Calculated properties

According to r2SCAN meta-GGA, ZrZn2In in P4/mmm has a unit-cell volume of 72.40 Å³ and a number of atoms in the cell of 4.